Calculated properties

| Crystal | Space group | System | Method | Remark | Result |
|---|---|---|---|---|---|
| fluorapatite (Ca5(PO4)3F) | - | at T = 300 K | DFT-r2SCAN | - | 50% thermal conductivity accumulation frequency at 100 nm grain size 73 1/cm |
| La2MnVS6 | No. 14 | - | DFT-r2SCAN | - | elastic shear modulus 30.6 GPa; Young's modulus of elasticity 81.4 GPa; Poisson's ratio ν 0.33; ρ 4.55 g/cm3; incompressibility K 78.0 GPa; elastic anisotropy index Aᵁ 1.0 |
| La2B3C2 | No. 65 | - | DFT-r2SCAN | - | reflectance at 450 nm 39 %; reflectance at 550 nm 37 %; reflectance at 633 nm 38 %; reflectance at 650 nm 39 % |
| Y2Hf2O5Se2 | No. 139 | N-on-Se substitution, at the chemical potential limit most favorable to the defect | r2SCAN with HSE06 band edges | further charges may be stable | formation energy ΔE_f with the Fermi level at the center of the bandgap 2.47 eV |